Calculated properties

Calculations on a (010)-oriented monoclinic CuZn(OH)3Cl surface (P21/m) (top layer half a layer of H, then half a layer of O, half a layer of Cu, half a layer of O, half a layer of H and ZnOHCl, from the bulk band edges) with r2SCAN+rVV10 yield a surface IP of 6.02 eV. With PBEsol, we obtain for RbLuS2 (P63/mmc) a min. optical phonon freq. at Γ (imag. as negative) of 37.76 cm^-1, a mean clamped-ion dielectric constant of 5.177, a long-wavelength index of refraction (isotropic average) of 2.275 and an optical birefringence (extraordinary minus ordinary) of -0.242.